InMoZr2 (P4/mmm) was studied in r2SCAN meta-GGA, where its real dielectric function ε_1(633 nm) equals 12 and its imaginary part of the dielectric function at 633 nm equals 21. Within r2SCAN meta-GGA, FeCoNiGa (F-43m) is found to have a real dielectric function ε_1(633 nm) of -1.2 and an imaginary part of the dielectric function at 633 nm of 17.